Calculated properties

N1 Ni1 Zr3 (Cmcm, no. 63)
functional: PBEsol
lowest optical-branch frequency at the BZ center (negative for an imaginary mode): 102.6 cm^-1

Co1 Fr1 O4 P1 (Pna21, no. 33)
functional: r2SCAN+U
largest on-site spin moment (sphere-integrated): 2.51 Bohr magnetons
average spin splitting within 1 eV below the valence band maximum: 0.016 eV
average spin splitting in the lowest 1 eV of unoccupied states: 0.005 eV

Cu1 S2 Se1 Sr1 Y1 (Cmcm, no. 63)
functional: r²SCAN
ion-clamped dielectric constant: 6.04
lattice contribution to the permittivity ε_latt: 8.34
refractive index n: 2.46
optical anisotropy Δn: 0.207
below-gap reflectance: 0.178
electronic dipole polarizability: 20.8 Å³ per formula unit

O5 Sr2 Zn3 (Immm, no. 71), n-type conduction
functional: r2SCAN + SOC
remark: The undoped crystal's own electrons and holes change the coefficient by 10 μV/K or more up to 10¹⁸ per cm³ at 900 K, and the second set's often at heavier doping and lower temperature too. Those values hang on the gap, and on giving electrons and holes the same relaxation time. r2SCAN usually makes a gap too narrow. HSE06 gives these bands a gap of 2.01 eV
S at carrier concentration 1e+18 cm⁻³ and T = 600 K: -443 uV/K
S at carrier concentration 1e+19 cm⁻³ and T = 600 K: -250 uV/K
S at carrier concentration 1e+20 cm⁻³ and T = 600 K: -93 uV/K